CuGaZn2 in P63/mmc, No. 194 / r2SCAN+SOC / cell volume: 115.2 Å³ / number of formula units Z: 2
AuCdSc in P4/mmm, No. 123 / DFT-PBEsol / cell volume (Z = 2): 114.2 Å³ / volume per atom: 19.03 Å³
Lu4O4Te3 in C2/m, No. 12 / DFT-r2SCAN / cell volume (22 atoms): 434.4 Å³
Cs3MoO3H3 in R3 / DFT-PBEsol / cell volume (hexagonal axes, Z = 3): 592.1 Å³ / volume per atom: 19.74 Å³
Nb2Ru5Ti3 in P2/m, No. 10 / MACE-MPA-0 (machine-learned potential) / cell volume (10 atoms): 151.5 Å³
C5GdTa4 in R-3m, No. 166 / DFT-r2SCAN / cell volume (hexagonal axes, Z = 3): 358.5 Å³
GaAl4As3Sb2 in R3m / DFT-PBEsol / cell volume (hexagonal axes): 761.5 Å³ / number of formula units Z: 3
MoNi2Si3 in Pmc21, No. 26 / DFT-PBEsol / cell volume (Z = 2): 151.8 Å³ / volume per atom: 12.65 Å³
alpha-quartz silicon(IV) oxide in P3121, No. 152 / non-SCC DFTB (tight binding) / cell volume: 110.7 Å³ / number of atoms in the cell: 9 / volume per atom: 12.30 Å³
Al10N8AsP in C222 / DFT-PBEsol / cell volume: 486.3 Å³ / number of formula units Z: 2 / volume per atom: 12.16 Å³
Ga2MnO6Sr in C2/c, No. 15 / r2SCAN+U / cell volume (40 atoms): 488.0 Å³
Li3P in Pm-3n / r2SCAN+rVV10 / cell volume (Z = 2): 106.6 Å³ / volume per atom: 13.32 Å³
Ni4Sb in Imma / DFT-r2SCAN / cell volume (20 atoms): 246.0 Å³
ordered Si0.5Ge2.5P4 in Pm, No. 6 / DFT-r2SCAN / cell volume (14 atoms): 318.6 Å³
VPt2Si3 in Pmc21 / rev-vdW-DF2 / cell volume: 173.7 Å³ / number of formula units Z: 2
Ge9Mg7O24 in P1, No. 1 / DFT-r2SCAN / cell volume (Z = 1): 460.4 Å³
LiOH in P4/nmm / PBEsol+D3(BJ)-ATM / cell volume: 49.09 Å³ / number of atoms in the cell: 6
CsCr2OsO6 in Cmcm / r2SCAN+U / cell volume: 657.6 Å³ / number of formula units Z: 4
strontium metatantalate in P-31m, No. 162 / DFT-PBEsol / cell volume: 129.0 Å³ / number of atoms in the cell: 9
Ge in P43212 / DFT-PBE / cell volume (12 atoms): 259.4 Å³
MnRuP2 in Pmn21 / MACE-MPA-0 (machine-learned potential) / cell volume (Z = 2): 99.77 Å³
Al3Zr2 in Fdd2, No. 43 / BEEF-vdW / cell volume: 749.3 Å³ / number of formula units Z: 8
AgAu2I6In in I-4, No. 82 / DFT-PBE / cell volume: 2396 Å³ / number of atoms in the cell: 40
Y10Sn3Te3 in P-62m / r2SCAN+rVV10 / cell volume (Z = 1): 440.8 Å³ / volume per atom: 27.55 Å³
PbGe2Si2 in R3m / SevenNet-l3i5 (machine-learned potential) / cell volume (hexagonal axes): 785.6 Å³ / number of formula units Z: 6
AsAu4Ba2P3Sr2 in C2, No. 5 / DFT-PBEsol (remark: doubtful: it relaxed to a cell whose proportions differ from the given one's by over 8%) / cell volume: 579.3 Å³ / number of atoms in the cell: 24
B2 NiAl in Pm-3m / DFT-PBEsol / cell volume: 23.44 Å³ / number of atoms in the cell: 2
La4O9Y2 in C2/m, No. 12 / DFT-r2SCAN / cell volume: 463.2 Å³ / number of formula units Z: 2
TiVMoMn in F-43m / DFT-r2SCAN / cell volume: 230.9 Å³ / number of formula units Z: 4 / volume per atom: 14.43 Å³
Ba2BiO6Sc in Fm-3m, No. 225 / DFT-PBEsol / cell volume: 582.7 Å³ / number of formula units Z: 4 / volume per atom: 14.57 Å³
Bi4Mg3ZnZr4 in I4mm, No. 107 / DFT-HSE06 / cell volume: 573.9 Å³ / number of formula units Z: 2
AsB2P in P-4m2, No. 115 / optB86b-vdW / cell volume: 51.05 Å³ / number of atoms in the cell: 4